DFT results

| formula | symmetry | functional | result |
|---|---|---|---|
| LaSeTeY | R3m, no. 160 | PET-MAD-S 1.6 (machine-learned potential) | conventional cell volume (hexagonal axes, 12 atoms) 346.3 Å³; volume per atom 28.86 Å³ |
| La2NiS6Sn | P2_1/c, no. 14 | r2SCAN+rVV10 | unit cell volume 822.8 Å³; number of atoms in the cell 40 |